First-principles data

Compound, Space group, System, Functional, Remark, Result
Mo₂Se₃S, "P3m1, #156", 600 K, r2SCAN+rVV10, -, median mean free path of heat-carrying phonons 62 nm; median speed of heat-carrying phonons 3.0 km s⁻¹; median relaxation time τ of the heat carriers 15 ps
HgC₃NH₄Cl₂, "P1̄, #2", -, r2SCAN+rVV10, -, mean on-site force constant Φ_ii of N 614 N/m; mean on-site force constant Φ_ii of H 225 N/m; mean on-site force constant Φ_ii of Hg 121 N/m; mean on-site force constant Φ_ii of C 804 N/m; mean on-site force constant Φ_ii of Cl 69 N/m
rubidium mercury tin telluride Rb₂HgSnTe₄, "I4̄2m, #121", "(101) surface, a half-occupied layer of RbSn termination above Te, from the bulk band edges", hybrid DFT (HSE06), -, surface electron affinity (EA) 3.62 eV
sodium molybdenum chloride NaMoCl₆, "R3̄, #148", "neutral missing Na atom, 32-atom host supercell", DFT (r2SCAN), -, mean density of states in a window of roughly ±0.4 eV centred on E_F 0.327 states/eV per atom; degree of spin polarisation around E_F 95.17 %; net μ_spin per cell 3 Bohr magnetons; maximum site-projected spin moment 0.794 Bohr magnetons
Mg6IrBi2, P-62m, -, DFT (r2SCAN), -, shear modulus G 9.1 GPa; Young's modulus 25.8 GPa; Poisson's ratio (μ) 0.41; density 6.11 g/cm³; bulk modulus (K) 49.0 GPa; A^U 4.5
Sr₃Cu₂O₄Cl₂, "I4/mmm, #139", -, DFT (r2SCAN), -, K/μ 1.52; speed of longitudinal sound waves 5.19 km s⁻¹; transverse acoustic velocity 3.07 km s⁻¹; Debye sound velocity v_D 3.40 km s⁻¹; θ_D 402 K; minimum lattice thermal conductivity 0.99 W/(m K)
thallium gallium iodide TlGa₅I₆, "C2/m, #12", -, r2SCAN+rVV10, -, cell volume per atom 35.6 A^3/atom
sodium lead plutonium sulfide Na₂Pb₃PuS₆, "C2/m, #12", -, r2SCAN+rVV10, -, cell volume per atom 24.4 A^3/atom
TiIn intermetallic, -, "(001)-oriented film, ~10 Å thick ({10-10} of the parent hexagonal lattice), outermost In replaced by Ga", hybrid DFT (HSE06), doubtful, workfunction 4.47 eV
strontium indium oxide SrIn₂O₄, "Pnma, #62", "F incorporated on the O sublattice, Wyckoff 4c, x = 0.48, y = 0.25, z = 0.28, in the chemical potential limit that most favors the defect", r2SCAN with HSE06 band edges, further charges may be stable, formation energy at the VBM for charge state +1 -2.16 eV; formation energy at the VBM for charge state 0 1.28 eV
yttrium mercury iodide Y₂HgI₆, "P3̄1m, #162", -, r2SCAN+rVV10, -, cell volume per atom 47.7 A^3/atom
Sr2SnPbO6, Cm, -, DFT (PBEsol), -, effective mass of electrons 0.34 m₀